Formula, Symmetry, Theory, r2SCAN E_g w/ SOC [eV], lab value
SrCaSn2S4, "P2/m, monoclinic", r2SCAN with spin–orbit coupling, 1.43, -
Na5Li3Ti5O14, "P1, triclinic", r2SCAN with spin–orbit coupling, 3.68, -
InF3, Pnma, r2SCAN with spin–orbit coupling, 4.13, InF3 (R-3c): band gap = 8.2 eV